First-principles data

BiAsTe3 (P21/m) by PET-OMAD-S (machine-learned potential) -> conventional cell volume (Z = 2) 316.6 Å³